orthorhombic Y3MgRhIr2Zn2 [Amm2, #38] by r²SCAN => interband ε_2 at 3 eV 14, interband ε_2 at 5 eV 7.1
tetragonal Ti3Sn [I4/mmm, #139] by r²SCAN => DOS(E_F) (with SOC) 0.65 per eV per atom
monoclinic Ba2CaPbSe4 [P2/m, #10] by PET-OMat-S (machine-learned potential) (remark: without LO-TO splitting) => highest-frequency Γ mode without LO–TO splitting 172 cm^-1
tetragonal Mo36B36H [I-4m2, #119], nonmagnetic calculation by r²SCAN => ρ 8.58 g/cc, E_coh 6.36 eV per atom, D(E_F) 0.31 per eV per atom
HfV3P2 [I4mm] by HSE06 => lowest zone-center optical phonon frequency (negative if imaginary) 119.2 cm^-1
orthorhombic La3GeC [Pmc21, #26] by r²SCAN => Drude plasma energy ħΩ_p 2.65 eV, rms Fermi velocity ⟨v_F²⟩^(1/2) 3.25 ×10⁵ m/s, ρ_0 × λ 24.3 ×10⁻¹⁶ Ω m², plasma frequency along the direction where it is lowest 2.25 eV, max. plasma freq. 3.14 eV, product of resistivity and electron mean free path along the most favourable axis 17.3 ×10⁻¹⁶ Ω m²
orthorhombic Pt3Cd [Cmmm, #65] by r²SCAN => frequency of the highest phonon mode 212 cm^-1, average phonon frequency 117 cm^-1, Debye temperature from the mean lattice vibrational frequency 225 K, largest gap in the vibrational density of states (VDOS) 0 cm^-1, zero-point energy (ZPE) 21.8 meV per atom, isochoric specific heat capacity (298 K) 0.139 J/(g K)
monoclinic Zn2InCrS5 [Pc, #7] by r2SCAN+rVV10 (remark: the magnetic order is undecided) => maximum on-site magnetic moment 2.87 μB, magnetization 0.19 T, energetic preference for ferromagnetism over the lowest-lying alternative ordering 0.0 meV per magnetic atom
monoclinic La3AuO6 [P2/m, #10] by r²SCAN => calculated E_g^dir (with SOC) 2.20 eV
Bi4Sb2SeTe8 [Cm], sheet, 2 layers by r2SCAN+D3(BJ) => cleaving energy 0.30 J m-2
rhombohedral MoS2(0001)/cubic GaN(111)A interface by r2SCAN+rVV10 => separation work 0.530 J m-2, shortest nearest-neighbour distance across the interface 1.61 Å, interface dipole potential 0.150 eV
monoclinic Hf2NbTe6 [C2/m, #12] by PBEsol+DMFT => highest long-lived on-site d-electron moment in the paramagnetic (PM) phase 0.356 μB, highest instantaneous on-site magnetic moment of the d electrons 1.789 μB, quasi-particle mass in units of the bare band mass 1.149
triclinic Mg4ZrN4 [P-1, #2], substitutional Al impurity at the Mg site, Wyckoff 2i, x = 0.26, y = 0.74, z = 0.5, growth conditions giving the defect its lowest formation energy by r2SCAN with HSE06 band edges => ΔE_f(q = +1) with the Fermi energy at the VBM -1.58 eV, ΔE_f(q = 0) with the Fermi energy at the VBM 0.81 eV
monoclinic HfO2, substitutional N impurity at the O site next to H at an interstitial site by HSE06 (remark: the host may rearrange around N_O–H_i(+6); N_O–H_i(+6) may not be converged; the host may rearrange around N_O(+6); N_O(+6) may not be converged) => binding energy (Fermi level at the host's own trapped hole's level, > 0 is attractive) -0.96 eV
ZB InP, substitutional Be impurity at the In site next to a substitutional N impurity at the P site by HSE06 (remark: shallow levels aren't counted) => highest stable q 2 e, min. stable charge state -1 e
rhombohedral ZrSeH2 [R3m, #160] by PBEsol => ΔE_f -0.90 eV per atom